{"compound": "Cu2RuO3", "space_group": "R-3m", "method": "r2SCAN", "cell volume (hexagonal axes) [Å³]": 193.7, "number of atoms in the cell": 18}
{"compound": "Sc4HfAg", "space_group": "P4/mmm", "method": "vdW-DF2", "cell volume [Å³]": 141.2, "number of atoms in the cell": 6}
{"compound": "VWN2", "space_group": "Pmn2_1", "method": "PET-OMat-S (machine-learned potential)", "cell volume [Å³]": 91.49, "number of formula units Z": 2}
{"compound": "RbMgAsBr3Cl3", "space_group": "P1", "method": "sX-LDA", "cell volume [Å³]": 267.6, "number of atoms in the cell": 9, "volume per atom [Å³]": 29.73}
{"compound": "Ti3SiN", "space_group": "Cmcm", "method": "r2SCAN", "cell volume (Z = 4) [Å³]": 260.2}
{"compound": "Pb5S4Te", "space_group": "I4/m", "method": "LDA", "cell volume [Å³]": 521.0, "number of formula units Z": 2}
{"compound": "Y2PtCu", "space_group": "Pmc21", "method": "r2SCAN", "cell volume [Å³]": 174.9, "number of formula units Z": 2, "volume per atom [Å³]": 21.86}
{"compound": "W3MoC4", "space_group": "Cmm2", "method": "rVV10", "cell volume [Å³]": 171.2, "number of formula units Z": 2}
{"compound": "TiCu2Zn", "space_group": "P4/mmm", "method": "PBEsol", "cell volume (4 atoms) [Å³]": 52.14, "volume per atom [Å³]": 13.04}
{"compound": "CdTcI2Cl4", "space_group": "P-1", "method": "r2SCAN+rVV10", "cell volume [Å³]": 218.0, "number of atoms in the cell": 8}
{"compound": "Ba2ScTaO6", "space_group": "C2/m", "method": "HSE06", "cell volume (20 atoms) [Å³]": 278.4}
{"compound": "ZnInGaTe4", "space_group": "I-4", "method": "PET-OMAD-S (machine-learned potential)", "cell volume [Å³]": 434.9, "number of atoms in the cell": 14, "volume per atom [Å³]": 31.06}